Computed values

CuPt₄Sr₂Ge₃ (P4̄m2) | DFT (r2SCAN) | width of hyperbolic range 0.00 eV | mean interband ε2 from 800 to 2500 nm 30
Pt₂SbAs (P3m1) | DFT (r2SCAN) | states at the Fermi level 0.37 per eV per atom